Nb3SiO6F6 (Im-3m, No. 229) by r²SCAN, from the Fermi surface → directionally averaged Drude plasma energy 2.69 eV